Simulation summary

crystal; symmetry; theory; ε′(633 nm); imaginary part of the dielectric function at 633 nm
Ga4Sn; C2/m; r2SCAN; -31; 28
Zr₂Ir₁₂Si₇; P-3, No. 147; r2SCAN; 8.4; 25
AgZn₆Ga; R-3, No. 148; r2SCAN; -35; 40
Ta2Co2RuIrZn2; P-4m2; r2SCAN; 14; 20
HfCo2Zn; P4/mmm; r2SCAN; 6.0; 27
NbCr₃Ga₂C₂; P3m1, No. 156; r2SCAN; 9.9; 23
Sr₂PdGe₂; C2/m, No. 12; r2SCAN; 3.8; 11
NiPt₂; Immm, No. 71; r2SCAN; -18; 26
Li₂AgAl; F-43m, No. 216; r2SCAN; -14; 2.2
YbPuRu₂; R-3m, No. 166; r2SCAN; 6.1; 21
MgZr₄S₈; C2/m, No. 12; r2SCAN; 6.9; 0.38
Au5Zn3; Cmmm; r2SCAN; -15; 10